Computed values

Al11 S16 (P-4m2) was studied in r2SCAN meta-GGA, where its NN Al–S separation equals 2.25 Å.
Within r2SCAN meta-GGA, Fe2 Mo1 (Fd-3m) is found to have a distance between nearest iron atoms of 2.40 Å and a NN Mo–Fe separation of 2.81 Å.
Within r2SCAN meta-GGA, C1 Mg2 O1 Sc6 (Fm-3m) is found to have a NN Sc–C separation of 2.26 Å, a NN Sc–O separation of 2.29 Å and a NN Sc–Mg separation of 3.22 Å.
Within r2SCAN+U, ZnCrO(AsO4) (Pnma) is found to have a NN As–O separation of 1.66 Å, a NN Zn–O separation of 1.88 Å and a NN Cr–O separation of 1.96 Å.
Ni2 O24 P6 Ti3 V1 (P1) was studied in r2SCAN+U, where its NN P–O separation equals 1.50 Å, its NN Ti–O separation equals 1.86 Å, its NN V–O separation equals 1.94 Å and its NN Ni–O separation equals 2.10 Å.
Within r2SCAN+rVV10, Rb3Ac2PaS6 (C2/m) is found to have a NN Pa–S separation of 2.82 Å, a NN Ac–S separation of 3.00 Å and a NN Rb–S separation of 3.31 Å.
Within r2SCAN+U, Cs4 F10 Np1 (I4/m) is found to have a NN Np–F separation of 2.12 Å and a NN Cs–F separation of 2.78 Å.
In3 Ir1 Mg3 (P6$_{3}$/mmc) was studied in r2SCAN meta-GGA, where its NN Ir–In separation equals 2.77 Å and its NN Mg–Ir separation equals 2.77 Å.
Within r2SCAN meta-GGA, Sr2SnGe (P21/m) is found to have a NN Sn–Ge separation of 2.80 Å and a NN Sr–Ge separation of 3.33 Å.
Within r2SCAN meta-GGA, Eu2 Ir1 Li1 O6 (P2$_{1}$/c) is found to have a NN Ir–O separation of 1.93 Å, a NN Li–O separation of 2.03 Å and a NN Eu–O separation of 2.34 Å.
P4 Ti1 W3 (Pm) was studied in r2SCAN meta-GGA, where its NN Ti–P separation equals 2.42 Å and its NN W–P separation equals 2.42 Å.
Mg4 Pd3 Sn8 (P-4m2) was studied in r2SCAN meta-GGA, where its NN Pd–Sn separation equals 2.70 Å, its NN Mg–Pd separation equals 2.72 Å and its NN Mg–Sn separation equals 3.09 Å.
Cr5 Cs1 S8 (C2/m) was studied in r2SCAN meta-GGA, where its NN Cr–S separation equals 2.36 Å and its NN Cs–S separation equals 3.49 Å.
Within r2SCAN meta-GGA, Ti3SnB (Pm-3m) is found to have a NN Ti–B separation of 2.15 Å and a NN Ti–Sn separation of 3.04 Å.
Within r2SCAN meta-GGA, IrPt3Zn4 (P4/mmm) is found to have a NN Ir–Zn separation of 2.62 Å and a NN Pt–Zn separation of 2.66 Å.
Nb1 Ni2 Sc1 Sn2 (Pmn2$_{1}$) was studied in r2SCAN meta-GGA, where its NN Nb–Ni separation equals 2.45 Å, its NN Ni–Sn separation equals 2.55 Å and its NN Sc–Ni separation equals 2.63 Å.
Within r2SCAN meta-GGA, Ba1 Ca1 O4 Si1 (P2$_{1}$/m) is found to have a NN Si–O separation of 1.62 Å, a NN Ca–O separation of 2.35 Å and a NN Ba–O separation of 2.60 Å.
Within r2SCAN+U, As1 Ba1 Mo1 O6 (P312) is found to have a NN As–O separation of 1.84 Å, a NN Mo–O separation of 1.97 Å and a NN Ba–O separation of 2.72 Å.
Within r2SCAN+rVV10, Sr6As3F (Cmc21) is found to have a NN Sr–F separation of 2.47 Å and a NN Sr–As separation of 3.08 Å.
Ga1 Tc1 Ti1 (I4mm) was studied in r2SCAN meta-GGA, where its NN Ti–Tc separation equals 2.64 Å and its NN Tc–Ga separation equals 2.69 Å.
Cu3 Si1 (Pm-3m) was studied in r2SCAN meta-GGA, where its distance between nearest copper atoms equals 2.54 Å and its NN Cu–Si separation equals 2.54 Å.
Within r2SCAN meta-GGA, La1 Sc2 Y9 (P4/mmm) is found to have a NN Y–Sc separation of 3.51 Å, a distance between nearest yttrium atoms of 3.52 Å and a NN La–Y separation of 3.58 Å.
Within r2SCAN+rVV10, Cs2 O1 Se2 Si1 (C2/m) is found to have a NN Si–O separation of 1.71 Å, a NN Si–Se separation of 2.21 Å, a NN Cs–Se separation of 3.55 Å and a NN Cs–O separation of 3.56 Å.
Pd5 Sn1 Te2 (I4/mmm) was studied in r2SCAN+rVV10, where its NN Pd–Te separation equals 2.64 Å, its distance between nearest palladium atoms equals 2.81 Å and its NN Pd–Sn separation equals 2.81 Å.
Ga2 Ni1 Se4 (P1) was studied in r2SCAN meta-GGA, where its NN Ni–Se separation equals 2.38 Å and its NN Ga–Se separation equals 2.41 Å.
Within r2SCAN meta-GGA, Au1 Pt3 Sb4 Sr2 (P-4m2) is found to have a NN Pt–Sb separation of 2.63 Å, a NN Au–Sb separation of 2.76 Å and a NN Sr–Pt separation of 3.51 Å.
Ir1 Mo2 Ti3 (Cmmm) was studied in r2SCAN meta-GGA, where its NN Ti–Ir separation equals 2.69 Å and its NN Ti–Mo separation equals 2.70 Å.
Within r2SCAN+rVV10, I1 Se1 Y1 (Pmmn) is found to have a NN Y–Se separation of 2.83 Å and a NN Y–I separation of 3.03 Å.
Within r2SCAN meta-GGA, Hf3 N8 Sc3 Ta1 (R-3m) is found to have a NN Ta–N separation of 2.11 Å, a NN Hf–N separation of 2.22 Å and a NN Sc–N separation of 2.25 Å.
Within r2SCAN meta-GGA, Cu4 In8 Y1 (I4/mmm) is found to have a NN Cu–In separation of 2.79 Å and a NN Y–In separation of 3.21 Å.
N2 O1 Sr1 W1 (P1) was studied in r2SCAN meta-GGA, where its NN W–N separation equals 1.79 Å, its NN W–O separation equals 1.92 Å, its NN Sr–O separation equals 2.49 Å and its NN Sr–N separation equals 2.62 Å.
Al4 Hf1 Ru5 (P4/mmm) was studied in r2SCAN meta-GGA, where its NN Ru–Al separation equals 2.60 Å and its NN Hf–Ru separation equals 2.72 Å.